Calculated properties

Compound; Space group; Functional; Remark; Largest ω_LO among the polar modes [cm-1]
Cs2NaSmCl6; Fm-3m; r2SCAN and r2SCAN+rVV10; has imaginary modes; 298
Mg4NiO5; C2/m; r2SCAN+U and HSE06; -; 701
CaNb2O6; C2/m; r2SCAN meta-GGA; -; 898
BiTeCl (bismuth tellurochloride); P6_3mc; r2SCAN and r2SCAN+rVV10; -; 191
Na4Al3Si3O12I; P-43n; r2SCAN meta-GGA; -; 1075
KNa2GaO3; Pnma; r2SCAN meta-GGA; -; 761
Ca2Mg2As3; C2/m; r2SCAN meta-GGA; -; 327
CdZnO2; Pna21; r2SCAN meta-GGA; -; 538
CaAl2O(BO3)2; R-3c; r2SCAN meta-GGA; -; 1407
La3CuGeS7; P6_3; r2SCAN meta-GGA; -; 429
Ba2P2S6; P21/c; r2SCAN and r2SCAN+rVV10; -; 623
CsOsO3N (cesium osmiamate); Pnma; r2SCAN meta-GGA; has imaginary modes; 1091
Pb5S2I6; C2/m; r2SCAN and r2SCAN+rVV10; -; 287
AuCrGeSe3; Cmcm; r2SCAN and PBEsol+U; -; 275
CaMg2(PO4)2; P-3; r2SCAN meta-GGA; -; 1267
Mg2SnSiAs4; I-4; r2SCAN and r2SCAN+rVV10; -; 397